Calculated properties

Within DFT (PBEsol), CsRbRuCl$_{4}$Br$_{2}$ (I-4m2) is found to have a volume of the unit cell of 521.2 Å³ and a number of formula units Z of 2.